When KNbO3 [Pm-3m] is calculated with HSEsol, the isotropic shear modulus is 134 GPa, the isotropic Young's modulus is 332 GPa, the isotropic Poisson's ratio is 0.240, the elastic constant C11 is 463 GPa, the elastic constant C12 is 87.4 GPa and the elastic constant C13 is 87.4 GPa. In the lab, it shows a C11 of 255 GPa (cubic perovskite) and a C12 of 80 GPa (cubic perovskite).

When monoclinic Zn$_{2}$PtMg$_{8}$ [C2/m, #12] is calculated with r2SCAN meta-GGA, the shear modulus is 30.3 GPa, the Young's modulus is 76.0 GPa, the Poisson ratio is 0.25, the density is 4.07 g/cm³, the hydrostatic bulk modulus is 50.8 GPa and the universal anisotropy index is 0.90.

When monoclinic Al$_{7}$Ir$_{4}$Ca$_{3}$ [C2/m, #12] is calculated with r2SCAN meta-GGA, the reflectance (450 nm) is 55 %, the reflectance (550 nm) is 55 %, the reflectance (633 nm) is 60 % and the reflectance (650 nm) is 61 %.

We ran r2SCAN+rVV10 on RhZrSbSe5 [P21/m] and found that its volume is 25.9 Å³ per atom.

When a random alloy of MgTe0.104Se0.896 [P63mc] is calculated with r2SCAN+rVV10, the energy of formation is -1.40 eV per atom.

When the cubic MgPd (100)/6H SiC (10-10) interface is calculated with r2SCAN+rVV10, the shortest distance across is 2.08 Å and the interface dipole is -0.75 eV.

We ran r2SCAN+U on rhombohedral Ta$_{3}$PuRb$_{2}$O$_{12}$ [R-3m, #166] and found that its sizes of spin moments (with spin-orbit coupling, Pu) is 1.15 μB.

We ran r2SCAN+U+rVV10 on tetragonal MoTl$_{2}$Br$_{6}$ [I4/m, #87] and found that its electron mass (in the ab plane) is 0.66 m_e.

When a random alloy of LaV0.25Y0.75O3 [P21/c] is calculated with r2SCAN+U, the energy of formation is -3.68 eV per atom.

We ran r2SCAN meta-GGA on tetragonal InPt$_{6}$Mo [P4/mmm, #123] and found that its volume is 15.8 Å³ per atom.

When a cobalt atom occupying a nickel lattice site (CoNi) in tetragonal Zn$_{6}$NiMn [P4/mmm, #123] (1 of 4 replaced) is calculated with DFT (PBEsol), the density of states within about 0.4 eV of the Fermi level is 0.430 states/eV per atom, the spin polarisation near the Fermi level is -11.38 % and the largest spin moment on one atom is 2.894 μB.

When orthorhombic In$_{5}$As$_{3}$S$_{3}$ [Pmm2, #25] is calculated with r2SCAN+rVV10, the lattice thermal conductivity along a at 300 K by the Boltzmann equation in r2SCAN is 6.33 W/(m K), the lattice thermal conductivity along b at 300 K by the Boltzmann equation in r2SCAN is 2.32 W/(m K), the lattice thermal conductivity along c at 300 K by the Boltzmann equation in r2SCAN is 3.33 W/(m K), the free path beyond which half of the heat is carried at 300 K by the Boltzmann equation in r2SCAN is 65.4 nm, the mean lattice thermal conductivity with one isotope of each element at 300 K by the Boltzmann equation in r2SCAN is 4.01 W/(m K) and the share of the heat-carrying phonons' scattering that is by four-phonon collisions at 300 K by the Boltzmann equation in r2SCAN is 32.5 %.

We ran PET-MAD-S 1.6+D3(BJ) (machine-learned potential) on monoclinic SnRb$_{2}$Cl$_{2}$Br$_{4}$ [C2/m, #12] and found that its lowest optical phonon at the zone centre (negative if imaginary) is 18.49 cm⁻¹.

We ran DFT-LDA on monoclinic AlB$_{5}$P$_{5}$As [Pm, #6] (uniaxial strain ∥ [010]: -1%) and found that its density of states within about 0.4 eV of the Fermi level is 0.079 states/eV per atom.

When the (110) surface of HfV2O6 [C2/m] (12.9 Å film) is calculated with HSE06 hybrid DFT, the mean distance to the nearest neighbour is 1.802 Å, the distance between the film's outermost nuclei is 12.15 Å and the shortest distance between two atoms is 1.661 Å.

When monoclinic MnAg$_{2}$F$_{6}$ [C2/m, #12] is calculated with PBEsol+U, the largest spin moment on one atom is 3.128 μB.

We ran r2SCAN+U and HSE06 on GeMoO4 [I41md] and found that its elastic constant (C11) is 492 GPa, its elastic constant (C12) is 37.2 GPa, its elastic constant (C13) is 168 GPa, its elastic constant (C33) is 531 GPa, its elastic constant (C44) is 95.8 GPa and its elastic constant (C66) is 52.5 GPa.

We ran r2SCAN meta-GGA on rhombohedral scandia (Sc$_{2}$O$_{3}$) [R-3c, #167] (600 K) and found that its lattice thermal conductivity is 7.3 W/(m K), its isotopically pure lattice thermal conductivity is 7.3 W/(m K), its lattice thermal conductivity in 100 nm grains is 5.5 W/(m K), its lattice thermal diffusivity is 2.2 mm²/s, its isochoric heat capacity is 3.30 MJ/(m³ K) and its heat capacity weighted anharmonic linewidth percent of frequency is 3.3.

We ran r2SCAN meta-GGA on ScNi4Al8 [I4/mmm] and found that its reflectance (450 nm) is 51 %, its reflectance (550 nm) is 49 %, its reflectance (633 nm) is 51 % and its reflectance (650 nm) is 51 %.

We ran HSE06 with spin–orbit coupling on monoclinic In$_{2}$MgTe$_{2}$Se$_{2}$ [C2, #5] and found that its undoped conductivity over relaxation time (900 K) is 7e-05 ×10¹⁸ per Ω m s.

When the face-centered cubic Au (110)/B3 BeTe (110) interface is calculated with r2SCAN+rVV10 (remark: this method failed a lab check: work of separation), the work of separation is 0.975 J/m².

We ran r2SCAN with spin–orbit coupling on mobile electrons in orthorhombic Ba$_{2}$GeS$_{4}$ [Pnma, #62] and found that its Seebeck coefficient at 600 K (doping 1e+18 per cm³) is -594 μV/K, its Seebeck coefficient at 600 K (doping 1e+19 per cm³) is -396 μV/K, its Seebeck coefficient at 600 K (doping 1e+20 per cm³) is -209 μV/K and its Seebeck coefficient at 600 K (doping 1e+21 per cm³) is -68 μV/K.

When monoclinic BaGe$_{3}$Se$_{4}$ [Pm, #6] is calculated with r2SCAN+rVV10, the nearest neighbours (Ge–Se) is 2.44 Å and the nearest neighbours (Ba–Se) is 3.19 Å.

When tetragonal AlCo$_{14}$ [P4$_{2}$/mnm, #136] is calculated with r2SCAN with spin–orbit coupling, the spin magnetisation is 1.76 T.

When tetragonal PdVNb$_{6}$ [I4/mmm, #139] is calculated with r2SCAN meta-GGA, the plasma frequency is 3.89 eV, the rms Fermi velocity is 3.39 ×10⁵ m/s, the resistivity times mean free path is 12.1 ×10⁻¹⁶ Ω m², the lowest plasma frequency is 3.08 eV, the highest plasma frequency is 4.23 eV and the resistivity times mean free path along best axis is 10.3 ×10⁻¹⁶ Ω m².

When rhombohedral Ga$_{12}$Cu$_{6}$Ca [R-3m, #166] is calculated with r2SCAN meta-GGA, the nearest neighbours (Cu–Ga) is 2.45 Å and the nearest neighbours (Ca–Ga) is 3.13 Å.

When Li(110) on SrF2(111) (fluorite structure) is calculated with r2SCAN+rVV10 (remark: this method failed a lab check: a work of adhesion's change between two substrates), the work of separation is 0.45 J/m², the work of adhesion (at most twice the metal's surface energy) is 0.45 J/m² and the contact angle is 100 degrees.

When ZrPdAuZn [F-43m] is calculated with r2SCAN meta-GGA, the states at the Fermi level is 0.58 per eV per atom.

When monoclinic In$_{5}$Ni$_{6}$Mg [C2/m, #12] is calculated with DFT-LDA (remark: doubtful: it includes the strain energy of another functional's geometry), the energy of formation is -0.14 eV per atom.

We ran r2SCAN+rVV10 on P63/mmc Nb2GaC(0001) on R-3m KSmS2(0001) (remark: this method failed a lab check: work of separation) and found that its work of separation is 0.30 J/m².

When Y2(CO3)3 [I213] is calculated with r2SCAN meta-GGA, the electrons per atom (filled shells, Y 4d) is 1.1, the band centre from the valence band top (filled shells, Y 4d) is -2.91 eV, the electrons per atom (filled shells, C 2p) is 1.4, the band centre from the valence band top (filled shells, C 2p) is -5.21 eV, the electrons per atom (filled shells, O 2p) is 4.7 and the band centre from the valence band top (filled shells, O 2p) is -2.49 eV.

We ran r2SCAN meta-GGA on Cu$_{2}$Ge$_{4}$NbV [P4mm, tetragonal] and found that its nearest neighbours (Cu–Ge) is 2.45 Å, its nearest neighbours (Ge–Ge) is 2.57 Å, its nearest neighbours (V–Ge) is 2.65 Å and its nearest neighbours (Nb–Ge) is 2.70 Å.